Computed values

Ti6NbSn (Amm2, orthorhombic) was studied in r²SCAN, where its unit cell volume equals 285.0 Å³ and its number of formula units Z equals 2.
Within r2SCAN+D3(BJ)-ATM, CdAg2TiS4 (I-4, tetragonal) is found to have a volume of the conventional unit cell of 368.5 Å³ and a number of atoms in the cell of 16.
Within GGA-PBEsol, Ag4In4S6TeSe (P1) is found to have a unit-cell volume (16 atoms) of 403.8 Å³.
Mg4Sn3GeN8 (P1, triclinic) was studied in GGA-PBEsol, where its unit cell volume equals 214.0 Å³, its number of formula units Z equals 1 and its volume per atom equals 13.38 Å³.